Computed values

Q: What does DFT (LDA) give for KClF6 (R-3, no. 148)?
A: The formation energy is -1.48 eV per atom.

Task: estimate the DFT (r2SCAN) result for V2RhGa (I4/mmm, no. 139).
Answer: PDOS(EF) of vanadium 3d orbitals per eV per atom of V 0.46, PDOS(EF) of rhodium 4d orbitals per eV per atom of Rh 0.43, PDOS(EF) of gallium 4s orbitals per eV per atom of Ga 0.007 and PDOS(EF) of gallium 4p orbitals per eV per atom of Ga 0.088